DFT results

Task: estimate the PET-OMat-S (machine-learned potential) result for Co₃Mn₂NiRu₂ (P4̄m2).
Answer: unit cell volume (8 atoms) 93.34 Å³

Task: estimate the SevenNet-l3i5 (machine-learned potential) result for hafnium titanate (HfTiO₄) (I4̄m2).
Answer: unit cell volume (12 atoms) 155.5 Å³

Q: What does r²SCAN-L give for B1 indium nitride?
A: The unit cell volume (Z = 4) is 102.4 Å³.

Task: estimate the LDA result for Al₂GeO₆Zn (R3).
Answer: unit cell volume (hexagonal axes) 268.6 Å³ and number of atoms in the cell 30